Simulation summary

Calculations on CaMg4Rh2 (space group P42/mnm, tetragonal) with r2SCAN yield an energy above the hull (EAH) of 83 meV per atom, an E_coh per atom of 3.15 eV atom⁻¹, a DOS(E_F) of 0.34 per eV per atom, a γ_bare of 5.67 mJ/(mol K²) and a calculated density of 4.05 g/cm^3.

With r2SCAN, we obtain for Ca2MnAlSe5 (space group Cmc21, orthorhombic) an energy above the hull (EAH) of 70 meV per atom, an E_coh per atom of 4.09 eV atom⁻¹, a DOS(E_F) of 0.19 per eV per atom, a γ_bare of 3.96 mJ/(mol K²) and a calculated density of 4.30 g/cm^3.

Calculations on Ba2CaWN4 (space group Fddd) with r2SCAN yield a vibrational entropy at 50 K of 29.6 J/(mol K), a vibrational entropy at 100 K of 80.8 J/(mol K), a vibrational entropy at 200 K of 163.2 J/(mol K), a vibrational entropy at 298 K of 224.0 J/(mol K), a vibrational entropy at 600 K of 347.2 J/(mol K) and a vibrational entropy at 1000 K of 444.8 J/(mol K).

With r2SCAN, we obtain for SrAl12O19 (space group P63mc, hexagonal) a vibrational entropy at 50 K of 10 J/(mol K), a vibrational entropy at 100 K of 48 J/(mol K), a vibrational entropy at 200 K of 205 J/(mol K), a vibrational entropy at 298 K of 378 J/(mol K), a vibrational entropy at 600 K of 813 J/(mol K) and a vibrational entropy at 1000 K of 1190 J/(mol K).

With r2SCAN, we obtain for Y4Rh3In (space group P4/mmm) an energy above the hull (EAH) of 93 meV per atom, an E_coh per atom of 5.14 eV atom⁻¹, a DOS(E_F) of 0.55 per eV per atom, a γ_bare of 10.40 mJ/(mol K²) and a calculated density of 7.50 g/cm^3.

Calculations on Ba(BF4)F (space group Pmn21, orthorhombic) (temperature: 300) with self-consistent phonons (a learned potential corrected by r²SCAN, on DFT's structure as the potential relaxed it when warm) yield a lattice vibrational entropy at room temperature (SCPH, ML force field corrected to r2SCAN) of 170.8 J/(mol K), an onset temperature of phonon stability (SCPH, ML potential corrected to r²SCAN) of 0.0 K and an anharmonicity score at room temperature for classical nuclei from SCPH with an r²SCAN-corrected ML potential of 0.30.

Calculations on Dy4B6O15 (space group C2/c, monoclinic) with r2SCAN yield a vibrational entropy at 50 K of 22 J/(mol K), a vibrational entropy at 100 K of 82 J/(mol K), a vibrational entropy at 200 K of 215 J/(mol K), a vibrational entropy at 298 K of 340 J/(mol K), a vibrational entropy at 600 K of 655 J/(mol K) and a vibrational entropy at 1000 K of 940 J/(mol K).

With r2SCAN, we obtain for Zr4N3S (space group P63/mmc, hexagonal) an energy above the hull (EAH) of 63 meV per atom, an E_coh per atom of 6.88 eV atom⁻¹, a DOS(E_F) of 0.31 per eV per atom, a γ_bare of 5.92 mJ/(mol K²) and a calculated density of 6.79 g/cm^3.

Calculations on Nb3Pd2Al3 (space group P-62m) with PBEsol+DMFT yield a Sommerfeld parameter γ of 18.568 mJ/(mol K²).

Calculations on Co4PtAl5 (space group P4/mmm, tetragonal) with PBEsol+DMFT yield a Sommerfeld parameter γ of 8.72 mJ/(mol K²).

With r2SCAN, we obtain for AgZn3Al4 (space group C2/m, monoclinic) an energy above the hull (EAH) of 56 meV per atom, an E_coh per atom of 2.67 eV atom⁻¹, a DOS(E_F) of 0.33 per eV per atom, a γ_bare of 6.24 mJ/(mol K²) and a calculated density of 5.50 g/cm^3.

With r2SCAN, we obtain for Zr6RhGe2 (space group P-62m) an energy above the hull (EAH) of 51 meV per atom, an E_coh per atom of 5.94 eV atom⁻¹, a DOS(E_F) of 1.17 per eV per atom, a γ_bare of 24.84 mJ/(mol K²) and a calculated density of 7.29 g/cm^3.